Computed values

Ni$_{5}$CuGa$_{6}$ (space group Cmmm) / r2SCAN / Ni 3d partial density of states at the Fermi level per eV per Ni atom 0.43 / Cu 3d partial density of states at the Fermi level per eV per Cu atom 0.078 / Ga 4s partial density of states at the Fermi level per eV per Ga atom 0.048 / Ga 4p partial density of states at the Fermi level per eV per Ga atom 0.22
ZrNi$_{2}$Ge$_{2}$ (space group I4/mmm) / revTPSS (remark: doubtful: it includes the strain energy of another functional's geometry) / E$_{f}$ -0.67 eV/atom
CaP (space group P-62m) / r2SCAN / a-axis length 7.635 Å / unit cell dimension c 5.727 Å
AlVWO$_{6}$ (space group P-31c) / r2SCAN+U / hull distance 84 meV atom⁻¹ / mass per unit volume 6.50 g cm⁻³